DFT results

Pd3CuZn (space group Cmcm) / r²SCAN+SOC / volume of the conventional unit cell (Z = 4) 276.8 Å³ / volume per atom 13.84 Å³
ScCo4P2 (space group P42/mnm) / PBEsol / unit cell volume (Z = 2) 161.1 Å³ / volume per atom 11.51 Å³
monoclinic ordered Ba₀.₅Sr₀.₅TeO₃ (space group Pm, monoclinic) / WC / unit cell volume (10 atoms) 171.8 Å³
xenotime YPO₄ (space group I4₁/amd, tetragonal) / BEEF-vdW / conventional cell volume (Z = 4) 296.2 Å³ / volume per atom 12.34 Å³
HoTaO4 (space group C2/c) / HSE06 / cell volume V 289.9 Å³ / number of formula units Z 4 / volume per atom 12.08 Å³
C7H5ClN2O (space group P21/c) / r²SCAN+rVV10 / unit-cell volume (64 atoms) 654.7 Å³
orthorhombic W₃Mo (space group Cmmm, orthorhombic) / PET-OMat-S (machine-learned potential) / volume of the conventional unit cell 128.6 Å³ / number of formula units Z 2
orthorhombic Cu₂ClBr (space group Amm2, orthorhombic) / PET-OMat-S (machine-learned potential) / unit cell volume 146.0 Å³ / number of formula units Z 2 / volume per atom 18.25 Å³